We ran DFT (r2SCAN) on Ru-99 Moessbauer spectrometry of Ca₂PdRuO₆ (space group No. 12) and found that its isomer shift at Ru nuclei with respect to a metallic Ru absorber is -0.08 mm/s, its quadrupole coupling eQV_zz at the Ru site is -0.21 mm/s, its principal EFG component Vzz at the Ru site is -2.67 ×10²¹ V/m² and its (Vxx − Vyy)/Vzz at the Ru site is 0.94.
When Ru-99 Moessbauer spectrometry of RuOF₂ (space group No. 14) is calculated with DFT (r2SCAN), the isomer shift at Ru nuclei with respect to a metallic Ru absorber is -0.38 mm/s, the quadrupole coupling eQV_zz at the Ru site is 0.80 mm/s, the principal EFG component Vzz at the Ru site is 10.3 ×10²¹ V/m² and the (Vxx − Vyy)/Vzz at the Ru site is 0.68.
When Ru-99 Moessbauer spectrometry of YScRuPt (space group No. 99) is calculated with DFT (r2SCAN), the isomer shift at Ru nuclei with respect to a metallic Ru absorber is -0.16 mm/s, the quadrupole coupling eQV_zz at the Ru site is 0.20 mm/s, the principal EFG component Vzz at the Ru site is 2.53 ×10²¹ V/m² and the (Vxx − Vyy)/Vzz at the Ru site is 0.00.
When Ru-99 Moessbauer spectrometry of Mg₃RuPd₂Sn₃ (space group No. 189) is calculated with DFT (r2SCAN), the isomer shift at Ru nuclei with respect to a metallic Ru absorber is -0.57 mm/s, the quadrupole coupling eQV_zz at the Ru site is 0.83 mm/s, the principal EFG component Vzz at the Ru site is 10.7 ×10²¹ V/m² and the (Vxx − Vyy)/Vzz at the Ru site is 0.00.
We ran DFT (r2SCAN) on the 99Ru Mössbauer spectrum of Ca2RuRhSi2 (space group P-4m2) and found that its isomer shift at Ru nuclei with respect to a metallic Ru absorber is -0.31 mm/s, its quadrupole coupling eQV_zz at the Ru site is 0.35 mm/s, its principal EFG component Vzz at the Ru site is 4.56 ×10²¹ V/m² and its (Vxx − Vyy)/Vzz at the Ru site is 0.00.
When Ru-99 Moessbauer spectrometry of Y₂RuGa₈ (space group No. 123) is calculated with DFT (r2SCAN), the isomer shift at Ru nuclei with respect to a metallic Ru absorber is -0.34 mm/s, the quadrupole coupling eQV_zz at the Ru site is -0.10 mm/s, the principal EFG component Vzz at the Ru site is -1.25 ×10²¹ V/m² and the (Vxx − Vyy)/Vzz at the Ru site is 0.00.
When the 99Ru Mössbauer spectrum of Ta14WRu (space group Cmmm) is calculated with DFT (r2SCAN), the isomer shift at Ru nuclei with respect to a metallic Ru absorber is 0.01 mm/s, the quadrupole coupling eQV_zz at the Ru site is -0.11 mm/s, the principal EFG component Vzz at the Ru site is -1.39 ×10²¹ V/m² and the (Vxx − Vyy)/Vzz at the Ru site is 0.08.
When Ru-99 Moessbauer spectrometry of K₃Ca₂RuO₆ (space group No. 12) is calculated with DFT (r2SCAN), the isomer shift at Ru nuclei with respect to a metallic Ru absorber is -0.04 mm/s, the quadrupole coupling eQV_zz at the Ru site is 0.05 mm/s, the principal EFG component Vzz at the Ru site is 0.62 ×10²¹ V/m² and the (Vxx − Vyy)/Vzz at the Ru site is 0.05.
We ran DFT (r2SCAN) on Ru-99 Moessbauer spectrometry of Y₂NiRu (space group No. 225) and found that its isomer shift at Ru nuclei with respect to a metallic Ru absorber is 0.03 mm/s and its quadrupole coupling eQV_zz at the Ru site is 0.00 mm/s.
We ran DFT (r2SCAN) on Ru-99 Moessbauer spectrometry of Ta₂MnRu (space group No. 123) and found that its isomer shift at Ru nuclei with respect to a metallic Ru absorber is 0.11 mm/s, its quadrupole coupling eQV_zz at the Ru site is 0.29 mm/s, its principal EFG component Vzz at the Ru site is 3.78 ×10²¹ V/m² and its (Vxx − Vyy)/Vzz at the Ru site is 0.00.
When Ru-99 Moessbauer spectrometry of Gd₂RuAl₃ (space group No. 194) is calculated with DFT (r2SCAN), the isomer shift at Ru nuclei with respect to a metallic Ru absorber is -0.25 mm/s, the quadrupole coupling eQV_zz at the Ru site is 0.06 mm/s, the principal EFG component Vzz at the Ru site is 0.75 ×10²¹ V/m² and the (Vxx − Vyy)/Vzz at the Ru site is 0.00.
When Ru-99 Moessbauer spectrometry of RuGa₆ (space group No. 63) is calculated with DFT (r2SCAN), the isomer shift at Ru nuclei with respect to a metallic Ru absorber is -0.54 mm/s, the quadrupole coupling eQV_zz at the Ru site is -0.16 mm/s, the principal EFG component Vzz at the Ru site is -2.09 ×10²¹ V/m² and the (Vxx − Vyy)/Vzz at the Ru site is 0.39.
We ran DFT (r2SCAN) on Ru-99 Moessbauer spectrometry of CaMg₂RuH₈ (space group No. 164) and found that its isomer shift at Ru nuclei with respect to a metallic Ru absorber is -0.08 mm/s, its quadrupole coupling eQV_zz at the Ru site is 0.07 mm/s, its principal EFG component Vzz at the Ru site is 0.93 ×10²¹ V/m² and its (Vxx − Vyy)/Vzz at the Ru site is 0.00.